[r2SCAN with HSE06 band edges] MoO3 (Pna21), lithium interstitial defect, Δμ at the growth limit of lowest defect ΔHf: ΔHf (EF = E_VBM + Eg/2) = -0.52 eV
[r2SCAN+rVV10 with HSE06 band edges] Ag2CdGeTe2Se2 (C2), cadmium-site indium, Δμ at the growth limit of lowest defect ΔHf: ΔHf (EF = E_VBM + Eg/2) = 0.30 eV
[r2SCAN with HSE06 band edges] Ba2TiSnO6 (Fm-3m), vacancy on the titanium sublattice, Δμ at the growth limit of lowest defect ΔHf: ΔHf (EF = E_VBM + Eg/2) = 3.30 eV
[r2SCAN with HSE06 band edges] La2NBr2F (Ibam), La vacancy, in the growth that favours it most (remark: further charges may be stable): ΔHf (EF = E_VBM + Eg/2) = 4.18 eV
[r2SCAN with HSE06 band edges] AuOF (R-3), hydrogen interstitial defect, μi fixed by the host's decomposition phases: ΔHf (EF = E_VBM + Eg/2) = 0.87 eV
[r2SCAN with HSE06 band edges] SrGa2Si2O8 feldspar, silicon-site aluminum, 8f position, fractional coordinates 0.14, 0.42, 0.9, synthesis conditions most favouring the defect: ΔHf (EF = E_VBM + Eg/2) = 1.09 eV
[r2SCAN+rVV10 with HSE06 band edges] wurtzite ZnTe (P63mc), interstitial Zn, in the growth that favours it most: ΔHf (EF = E_VBM + Eg/2) = 2.11 eV
[r2SCAN+rVV10 with HSE06 band edges] Bi2Se2S (R3m), sulfur antisite on the bismuth site, at (0, 0, 0.2) on Wyckoff site 3a, growth optimized to form this defect: ΔHf (EF = E_VBM + Eg/2) = 1.10 eV
[r2SCAN+rVV10 with HSE06 band edges] SiSe2 (P21/c), selenium self-interstitial, Δμ at the growth limit of lowest defect ΔHf (remark: further charges may be stable): ΔHf (EF = E_VBM + Eg/2) = 0.88 eV
[r2SCAN+rVV10 with HSE06 band edges] HgZn3Se4 (Pmn21), Hg vacancy, in the growth that favours it most (remark: further charges may be stable): ΔHf (EF = E_VBM + Eg/2) = 1.22 eV
[r2SCAN+rVV10 with HSE06 band edges] AgCu2NbSe4 (P-42m), Nb on Cu's site, in the growth that favours it most: ΔHf (EF = E_VBM + Eg/2) = 3.11 eV
[r2SCAN+rVV10 with HSE06 band edges] Cd3Se2S (Cc), vacancy on the sulfur sublattice, Δμ at the growth limit of lowest defect ΔHf (remark: further charges may be stable): ΔHf (EF = E_VBM + Eg/2) = 1.22 eV
[r2SCAN+rVV10 with HSE06 band edges] Cs2TeI6 (Fm-3m), Nb on Te's site, in equilibrium with the phases into which the crystal would decompose: ΔHf (EF = E_VBM + Eg/2) = 0.14 eV
[r2SCAN with HSE06 band edges] CdAsP (I212121), O on P's site, in the growth that favours it most (remark: further charges may be stable): ΔHf (EF = E_VBM + Eg/2) = 2.12 eV
[r2SCAN+rVV10 with HSE06 band edges] rocksalt PbTe, tellurium antisite on the lead site, Δμ at the growth limit of lowest defect ΔHf (remark: further charges may be stable): ΔHf (EF = E_VBM + Eg/2) = 1.04 eV
[r2SCAN with HSE06 band edges] K2Sn(NH2)6 (R-3), vacancy on the potassium sublattice, μi fixed by the host's decomposition phases (remark: further charges may be stable): ΔHf (EF = E_VBM + Eg/2) = 2.26 eV
[r2SCAN with HSE06 band edges] InGa2N3 (Cmc21), vacancy on the nitrogen sublattice, Wyckoff position 4a at (0, 0.19, 0.59), chemical potentials set by the host's decomposition phases: ΔHf (EF = E_VBM + Eg/2) = 1.39 eV
[r2SCAN+rVV10 with HSE06 band edges] ordered MgTe0.25Se0.5S0.25 (P-4m2), sulfur-site fluorine, Δμ at the growth limit of lowest defect ΔHf: ΔHf (EF = E_VBM + Eg/2) = 1.06 eV
[r2SCAN with HSE06 band edges] GaAlN2 (I-42d), N on Ga's site, in the growth that favours it most (remark: further charges may be stable): ΔHf (EF = E_VBM + Eg/2) = 9.30 eV
[r2SCAN+rVV10 with HSE06 band edges] BaThBr6 (Pmma), bromine-site oxygen, 4i, frac. coords. 0.07 0 0.86, growth conditions minimizing the defect's E_form: ΔHf (EF = E_VBM + Eg/2) = 0.84 eV
[r2SCAN with HSE06 band edges] KCuZrS3 (Cmcm), zirconium-site aluminum, Δμ at the growth limit of lowest defect ΔHf: ΔHf (EF = E_VBM + Eg/2) = 0.85 eV
[r2SCAN with HSE06 band edges] Ca4NiO6 (R-3c), calcium self-interstitial, μi fixed by the host's decomposition phases (remark: further charges may be stable): ΔHf (EF = E_VBM + Eg/2) = 5.21 eV
[r2SCAN+rVV10 with HSE06 band edges] BaAg2SnSe4 (I222), silver antisite on the barium site, Δμ at the growth limit of lowest defect ΔHf: ΔHf (EF = E_VBM + Eg/2) = -0.01 eV
[r2SCAN+rVV10 with HSE06 band edges] RbNaS (P4/nmm), sulfur-site nitrogen, Δμ at the growth limit of lowest defect ΔHf: ΔHf (EF = E_VBM + Eg/2) = 2.40 eV